Compound	Symmetry	System	Method	Remark	Result
Rb2K2HgSb2	R-3m	-	r2SCAN+rVV10	without LO-TO splitting	maximum zone-center phonon frequency (no LO-TO splitting) 190 cm-1
Ir3Cu	C2/m	-	r²SCAN	-	average QTAIM charge of Ir -0.12 e; average QTAIM charge of Cu 0.36 e
Ba4Sc3O10	I4/mmm	(101) surface, top layer Ba, then O, Ba, O, Ba and O	r²SCAN	-	work function φ 3.37 eV
MgScSe2	P-3m1	-	r²SCAN	metallic, and in good metals electrons carry most of the heat	B/G 1.68; speed of sound (longitudinal) 5.43 km/s; transverse speed of sound 3.13 km/s; average acoustic velocity 3.47 km/s; T_D 378 K; minimum lattice thermal conductivity 0.87 W m-1 K-1
Dy5Ga3O12	Ia-3d	-	r²SCAN	-	E_form -3.24 eV per atom
TiCrMnAl	F-43m	(110) surface, film 4.2 angstroms in thickness	GGA-PBEsol	-	work function φ 4.39 eV
C14H14N4O7	P2_1	-	r2SCAN+rVV10	-	electron effective mass along b 2.2 m_0; effective electron mass in the a direction 4.6 m_0
NiCo2Ge2	P4/mbm	under 5 GPa	GGA-PBEsol	-	V/N 11.6 A^3/atom